Calculated properties

CsFe2Se3 (Cmcm), (110) surface, 7.4 Å film by PBEsol+DMFT => Sommerfeld coefficient γ 22.224 mJ/(mol K²)
CrRh4 (I4/m, #87) by PBEsol+DMFT => Sommerfeld coefficient γ 34.875 mJ/(mol K²)
SrRu2SiAs (I4mm, #107) by PBEsol+DMFT => Sommerfeld coefficient γ 6.050 mJ/(mol K²)
V2Se (P4/nmm, #129) by PBEsol+DMFT => Sommerfeld coefficient γ 7.212 mJ/(mol K²)
ZrTiSn (I4/mmm, #139), (100) surface plane, film 7.9 angstroms in thickness by PBEsol+DMFT => Sommerfeld coefficient γ 21.354 mJ/(mol K²)
TiN (P-6m2) by PBEsol+DMFT => Sommerfeld coefficient γ 8.774 mJ/(mol K²) [measured: TiN (Fm-3m): Sommerfeld coefficient 2.5 mJ/(mol K²) (low-temperature specific heat)]
RuIr2 (I4/mmm, #139) by PBEsol+DMFT => Sommerfeld coefficient γ 6.369 mJ/(mol K²)
Lu2NiIrAl4 (Amm2), -1.5% biaxial strain in the (010) plane by PBEsol+DMFT => Sommerfeld coefficient γ 11.568 mJ/(mol K²)
Fe3GaC2 (P63/mmc, #194) by PBEsol+DMFT => Sommerfeld coefficient γ 46.764 mJ/(mol K²)
RhAu (P4/mmm, #123) by PBEsol+DMFT => Sommerfeld coefficient γ 13.332 mJ/(mol K²)
Ru2Rh2Co3 (Cm, #8) by PBEsol+DMFT => Sommerfeld coefficient γ 60.263 mJ/(mol K²)
Mo2Ru3Ni (P-6m2), +6.75% shear strain between [11-20] and [1-100] by PBEsol+DMFT => Sommerfeld coefficient γ 20.802 mJ/(mol K²)